First-principles data

2H-gallium monophosphide, antisite phosphorus on the gallium sublattice (P_Ga) / r2SCAN with HSE06 band edges / unpaired electrons (charge +2): 0.00 / unpaired electrons (charge +1): 1 / unpaired electrons (charge 0): 0.00 / unpaired electrons (charge -1): 1
Ba5Ta4O15 [P-3m1], holes / HSE06 with spin–orbit coupling / highest power factor over relaxation time (300 K): 6.9 ×10¹⁰ W/(m K² s) / highest power factor over relaxation time (600 K): 15 ×10¹⁰ W/(m K² s) / highest power factor over relaxation time (900 K): 20 ×10¹⁰ W/(m K² s)
Sr6TiO8 [Fm-3m], at 300 kelvin / r²SCAN / cubic forces at classical thermal displacements percent of harmonic: 15 / four phonon percent of heat carrying phonons scattering: 7 / tunnelling percent of conductivity: 10
Cu2NiGeSe4 [C2] / r²SCAN / computed band gap: 0.0 eV
CuAuS4 [P2/c] / r²SCAN / electronic permittivity: 18.7 / ionic permittivity: 1.23 / refractive index: 4.33 / birefringence: 1.499 / reflectance below the gap: 0.390 / electronic polarisability: 23.3 Å³ per formula unit
DyPt4In4 [P63/mmc] / r²SCAN / plasma energy: 5.1 eV / root mean square Fermi speed: 0.74 ×10⁶ m/s / states of both spins at Fermi level: 0.37 per eV per atom / electron phonon coupling lambda: 0.32 / transport electron phonon coupling: 0.33 / phonon energy below which half of the transport coupling lies: 10 meV
CoPd4In [Cmmm] / PET-OMat-S (machine-learned potential) / bulk modulus: 141 GPa
P63/mmc Tl(0001) on Pnma SnS(100) / r2SCAN+rVV10 (remark: this method failed a lab check: work of separation) / work of separation: 0.51 J/m²
Ti2Pt2GaSb [I-42d] / GGA-PBEsol (remark: doubtful) / static permittivity: 25
Ni2Ga2Ge [P-3m1] / r²SCAN / states at the Fermi level: 0.27 per eV per atom
Mg2TaPt9 [P4/mmm] / r²SCAN / states at Fermi level with spin-orbit coupling: 0.71 per eV per atom / cohesive energy with spin-orbit coupling: 5.46 eV/atom
La2MnPd3Sn4 [P-4m2] / r²SCAN / field gradient Vzz (La): 4.98 ×10²¹ V/m² / field gradient's asymmetry (La): 0.05 / quadrupole coupling size (La): 24.8 MHz / highest NQR line (La): 5.32 MHz / field gradient Vzz (Mn): -1.01 ×10²¹ V/m² / field gradient's asymmetry (Mn): 0.00
Tl2PbGeS4(010) surface [P21/c], Tl termination above S, 2 S (out of GeS2), Ge (out of GeS2), TlPb, S, S, TlPb, Tl, S, GeS2 and GeS2 / r2SCAN+rVV10 / tensile surface stress averaged over directions: 0.2 N/m
Hf3TeSe5 [P31m] / rVV10 / volume: 27 Å³ per atom
ZrTaS4 [P2/m] / r2SCAN+rVV10 / states at the Fermi level per eV per atom of its element (Zr 4d): 0.52 / states at the Fermi level per eV per atom of its element (Ta 5d): 0.94 / states at the Fermi level per eV per atom of its element (S 3p): 0.13
ordered In0.75Ga0.25P0.75Sb0.25 [Pm] / GGA-PBEsol / volume: 26 Å³ per atom
ZnTiTeO6 [P-31c] / r²SCAN / mean on site force constant (Zn): 77 N/m / mean on site force constant (Ti): 343 N/m / mean on site force constant (Te): 729 N/m / mean on site force constant (O): 234 N/m
PrPtSi [I41md] / r²SCAN / reflectance (450 nm): 32 % / reflectance (550 nm): 47 % / reflectance (633 nm): 54 % / reflectance (650 nm): 54 %
ordered W0.5Mo0.5S2 [Cmm2], vacant sulfur site (Va_S), Wyckoff 4e, fractional coordinates (0, 0.12, 0.33), defect formation energy minimized over allowed chemical potentials / r2SCAN+rVV10 with HSE06 band edges / formation energy with Fermi level in mid gap: 1.64 eV
ordered Hg0.25Zn0.75S [P-43m] / r²SCAN (remark: signs depend on the cell's orientation) / piezoelectric strain coefficient (d14): 7.7 pC/N
TaTi4C5 [I4/m] / r2SCAN+SOC / density of states within about 0.4 eV of the Fermi level: 0.200 states/eV per atom
EuRuB4 [Pbam] / r²SCAN / resistivity times mean free path along worst axis: 50.2 ×10⁻¹⁶ Ω m² / spin polarisation of current: -21 %
BiSn4Te3 [I4/mmm] / r2SCAN+rVV10 / reflectance (450 nm): 78 % / reflectance (550 nm): 73 % / reflectance (633 nm): 75 % / reflectance (650 nm): 75 %
MgVBr6 [R-3] / OFR2 / net moment: 0.1 μB per atom